HfTiNi2Cu2In2 in P-4m2, P-4m2 order with 100% unlike pairs; DFT (PBEsol); density of states within about 0.4 eV of the Fermi level 0.498 states/eV per atom